Simulation summary

[r2SCAN+rVV10] LiAl(CO3)2·10H2O (P-1): cell volume = 288.4 Å³, number of atoms in the cell = 40, volume per atom = 7.210 Å³
[DFT (PBE)] barium titanium tin oxide Ba2TiSnO6 (Fm-3m): cell volume = 555.1 Å³, number of atoms in the cell = 40
[DFT (PBEsol)] B2 AlCo (Pm-3m): cell volume = 22.49 Å³, number of atoms in the cell = 2
[DFT (PBEsol)] MgPb4Te4Se (C2/m): cell volume = 616.3 Å³, number of atoms in the cell = 20
[DFT (PBE)] erbium vanadium carbide Er2VC2 (Pnma): cell volume = 322.4 Å³, number of formula units Z = 4
[DFT (PBEsol)] scandium indium oxide ScInO3 (R-3): cell volume (hexagonal axes, 30 atoms) = 363.3 Å³
[DFT-LDA] Nb4C3N (R-3m): cell volume (hexagonal axes) = 256.6 Å³, number of atoms in the cell = 24, volume per atom = 10.69 Å³
[SevenNet-l3i5 (machine-learned potential)] magnesium cobalt oxide MgCo3O4 (Pm): cell volume (8 atoms) = 98.40 Å³
[rVV10] Au3Te6Br2Cl (P1): cell volume (Z = 1) = 367.9 Å³
[r2SCAN meta-GGA] MnNiCu (P4mm): cell volume = 72.78 Å³, number of formula units Z = 2
[PET-MAD-S 1.6+D3(BJ) (machine-learned potential)] BaSrF2Cl2 (Imma): cell volume = 514.4 Å³, number of formula units Z = 4
[MACE-MPA-0 (machine-learned potential)] Sr3GeTe (P3m1): cell volume (5 atoms) = 186.8 Å³
[PET-OMat-S (machine-learned potential)] Ta3B2 (P4/mbm): cell volume (10 atoms) = 127.3 Å³, volume per atom = 12.73 Å³
[r2SCAN meta-GGA] intermetallic La12Fe6In (Im-3): cell volume = 1099 Å³, number of atoms in the cell = 38
[DFT (PBEsol)] Sc2TiGeO7 (Cm): cell volume = 279.5 Å³, number of formula units Z = 2, volume per atom = 12.70 Å³
[Stillinger-Weber (force field)] CdHgZn2S4 (Pm): cell volume (8 atoms) = 178.2 Å³
[r2SCAN meta-GGA] Ca3PtAl3 (C2/m): cell volume (Z = 4) = 694.7 Å³
[SevenNet-0 (machine-learned potential)] MgGe5 (P-62m): cell volume (6 atoms) = 117.7 Å³
[r2SCAN+rVV10] lanthanum rhodium telluride La6RhTe2 (P-62m): cell volume (Z = 1) = 272.7 Å³
[EAM (force field)] intermetallic Fe2Co2PtNi (Amm2): cell volume = 276.2 Å³, number of formula units Z = 4
[r2SCAN meta-GGA] Y3Zn4Te (R-3m): cell volume (hexagonal axes, 24 atoms) = 536.2 Å³
[r2SCAN+rVV10] Ag2O3 (silver sesquioxide) (Fdd2): cell volume = 489.6 Å³, number of formula units Z = 8
[r2SCAN meta-GGA] CsNa4Pt (I4/mcm): cell volume (Z = 4) = 966.2 Å³, volume per atom = 40.26 Å³
[r2SCAN meta-GGA] CaAg2(CO3)2 (R-3): cell volume (hexagonal axes) = 412.8 Å³, number of atoms in the cell = 33
[r2SCAN+rVV10] CsVH2Cl8 (C2/m): cell volume (24 atoms) = 606.0 Å³
[r2SCAN meta-GGA] mercury zinc telluride Hg2ZnTe3 (Imm2): cell volume (12 atoms) = 396.2 Å³
[CHGNet 0.3.0 (machine-learned potential)] copper carbide CuC6 (P6/mmm): cell volume = 63.90 Å³, number of formula units Z = 1, volume per atom = 9.129 Å³
[r2SCAN meta-GGA] V6MoSi (Pm-3): cell volume = 107.1 Å³, number of atoms in the cell = 8, volume per atom = 13.39 Å³
[r2SCAN meta-GGA] zirconium niobium carbide Zr2Nb2C3 (C2/m): cell volume = 193.1 Å³, number of formula units Z = 2
[r2SCAN meta-GGA] barium scandium gallium selenide Ba2ScGaSe5 (Cmc21): cell volume = 1028 Å³, number of atoms in the cell = 36
[vdW-DF-cx] gallium aluminum nitride GaAlN2 (P3m1): cell volume (4 atoms) = 43.90 Å³
[r2SCAN meta-GGA] intermetallic MnIr4Ga (P-3m1): cell volume = 84.12 Å³, number of atoms in the cell = 6, volume per atom = 14.02 Å³